According to CHGNet 0.3.0 (machine-learned potential), FeRuBi₂O₆ in P4/mmm, #123 has a cell volume V (10 atoms) of 125.7 Å³.
At the vdW-DF-cx level, Ta₂ZrC₃ in C2/c, #15 shows a cell volume V of 277.5 Å³ and a number of atoms in the cell of 24.
According to LDA, Nb₅TaN₆ in Cm, #8 has a cell volume V (Z = 2) of 252.1 Å³ and a volume per atom of 10.51 Å³.
According to rev-vdW-DF2, Si₅C₄Ge in R3m, #160 has a cell volume V (hexagonal axes) of 377.7 Å³, a number of formula units Z of 3 and a volume per atom of 12.59 Å³.
According to HSE06+D3(BJ), Sb₂S₃ (antimony trisulfide) in Pmn2₁, #31 has a cell volume V of 269.6 Å³, a number of formula units Z of 2 and a volume per atom of 26.96 Å³.
At the r2SCAN level, UCoNi in Cmcm shows a cell volume V (24 atoms) of 339.8 Å³ and a volume per atom of 14.16 Å³.
At the r2SCAN level, Zn₅Sr in P6/mmm, #191 shows a cell volume V of 109.1 Å³ and a number of atoms in the cell of 6.
According to r2SCAN+U+rVV10, Rb2MoCl6 in R-3m has a cell volume V (hexagonal axes, Z = 3) of 731.4 Å³.
According to r2SCAN, PbMn₃ in Pm3̄m, #221 (remark: not the ground state) has a cell volume V (4 atoms) of 72.93 Å³ and a volume per atom of 18.23 Å³.
According to r2SCAN, YZn11 in I41/amd has a cell volume V of 729.6 Å³ and a number of formula units Z of 4.
According to SevenNet-l3i5 (machine-learned potential), Nb₂SrLi₂O₇ in I4/mmm, #139 has a cell volume V (Z = 2) of 297.2 Å³.
According to r2SCAN+D3(BJ), SiBr4 in P21/c has a cell volume V (Z = 4) of 668.4 Å³ and a volume per atom of 33.42 Å³.